Simulation summary

Task: estimate the HSE06 result for the Pm_Mg defect in columbite-type MgNb2O6 (remark: further charges may be stable).
Answer: ZPL energy for hole capture by the 0 charge state 4.40 eV, lattice relaxation energy for hole capture by the 0 charge state 0.96 eV, average phonon energy for hole capture in charge state 0 82 meV, lower bound on the Huang–Rhys factor S for hole capture in charge state 0 11.6, classical hole capture barrier (q = 0) 3.10 eV and photoluminescence peak energy for radiative recombination of a valence-band hole with the defect in charge state 0 3.44 eV

Q: What does r2SCAN+rVV10 give for YbCd2Sb2 [P-3m1]?
A: The real part of the relative permittivity at 633 nm is 18 and the imaginary part of the dielectric constant at a wavelength of 633 nm is 5.6.

Q: What does r2SCAN give for Sc3Cu8 [C2/m, #12]?
A: The avg. Bader charge (Sc) is 1.53 e and the avg. Bader charge (Cu) is -0.57 e.

Task: estimate the HSE06 result for ZrNi2Si2 [I4/mmm] (+2.4% biaxial strain in the (001) plane) (remark: without LO-TO splitting).
Answer: maximum zone-center phonon frequency (no LO-TO splitting) 476 cm^-1